First-principles data

La2NiPtO6 [P21/c]; r²SCAN; shortest distance between two atoms 2.030 Å
monoclinic B1 Bi1 S4 Sr1 [#12]; r²SCAN; shortest distance between two atoms 1.797 Å